{"formula": "YRuB2 (yttrium ruthenium boride)", "sg": "Pnma, #62", "case": "(1 0 1) surface plane, outermost layer YRu, subsurface Y", "xc": "r²SCAN", "tensile surface stress averaged over directions [N/m]": 2.4}
{"formula": "CuIn", "sg": "P6/mmm", "case": "(0001) surface, ending in half a plane of In over Cu3In", "xc": "r²SCAN", "tensile surface stress averaged over directions [N/m]": 2.0}
{"formula": "LaPd6Bi intermetallic", "sg": "P4/mmm, #123", "case": "(1 1 2) surface plane, outermost layer LaPd6Bi, subsurface LaPd6Bi", "xc": "r²SCAN", "tensile surface stress averaged over directions [N/m]": 2.1}
{"formula": "Bi2NiO6 (bismuth nickel oxide)", "sg": "P42/mnm, #136", "case": "(1 1 0) surface plane, outermost layer O, subsurface 2 O", "xc": "r²SCAN", "tensile surface stress averaged over directions [N/m]": 1.3}
{"formula": "V3S4", "sg": "C2/m", "case": "(110) surface, ending in S over V, S, V, S and V", "xc": "r²SCAN", "tensile surface stress averaged over directions [N/m]": 0.3}
{"formula": "tetra-auricupride (AuCu)", "case": "(1 0 1) surface plane, outermost layer AuCu, subsurface AuCu", "xc": "r²SCAN", "tensile surface stress averaged over directions [N/m]": 2.8}
{"formula": "Ba3Cu2O5 (barium copper oxide)", "sg": "Immm, #71", "case": "(0 0 1) surface plane, outermost layer BaO, subsurface CuO", "xc": "r²SCAN", "tensile surface stress averaged over directions [N/m]": 1.8}
{"formula": "GeIn2S4", "sg": "Pnma, #62", "case": "(1 0 0) surface plane, outermost layer S, subsurface Ge", "xc": "r²SCAN", "tensile surface stress averaged over directions [N/m]": 0.8}